Computed values

At the r2SCAN+rVV10 level, amorphous Ge60Bi34Si6 oxide (remark: a learned potential made the glass) shows an electronic dielectric constant of 3.62 and a static dielectric constant of 13.2.

According to r2SCAN+rVV10, amorphous Si0.78Zr0.22O1.43N0.38 (remark: a learned potential made the glass) has an electronic dielectric constant of 3.10 and a static dielectric constant of 7.85.